First-principles data

[DFT-r2SCAN] calcium lanthanum sulfide (CaLa2S4) in Pbam, no. 55: unit cell volume = 362.7 Å³, number of formula units Z = 2